First-principles data

## potassium hexafluoronickelate(IV) in Fm3̄m, No. 225
hybrid DFT (HSE06) results
volume: 15.4 Å³ per atom